crystal	space group	system	method	calculated E<sub>gap</sub> [eV]	experimental value
L12 NbRh<sub>3</sub>	-	-	r2SCAN	0.00	-
Yb<sub>9</sub>Sn<sub>3</sub>O<sub>2</sub>	P-3m1	-	r2SCAN	0.00	-
C13H14N2O	P-1	-	HSE06	2.59	-
Ba3Bi2O8	R-3m	-	HSE06	2.93	-
BiInAl<sub>2</sub>Se<sub>6</sub>	C2/c	-	HSE06	1.65	-
Nb<sub>2</sub>CuCS<sub>2</sub>	P3m1	-	r2SCAN	0.00	-
B2 CoGa	Pm-3m	-	BLYP	0.00	-
BaP<sub>3</sub>	C2/m	+3% (100) biaxial strain	LDA	0.41	-
K<sub>3</sub>ScU<sub>2</sub>S<sub>6</sub>	C2/m	-	HSE06	0.40	-
Na6Be8O11	P-1	-	HSE06	5.35	-
SiSe2	P-4m2	-	HSE06	1.81	SiSe2 (phase not stated): band gap = 2.4 eV
Tl<sub>2</sub>BiGaI<sub>6</sub>	R3	-	r2SCAN+rVV10	1.17	-